Computed values

TiCo$_2$Al$_2$ (R3m), -1% uniaxial strain along [0001] by PBEsol -> magnetization M 0.21 μB/atom
CaC (C2/m) by r2SCAN+rVV10 -> L* 74, a* -3, yellowness (b*) 47, colour coordinate C* (CIELAB) 47
KCe$_2$NbO$_6$ (C2/m) by r2SCAN+U -> convex hull distance ΔE$_{hull}$ 0.0 meV per atom, calculated density 5.47 g/cc
BiInHf$_2$O$_8$ (P2) by r2SCAN -> V/N 12.6 Å3/atom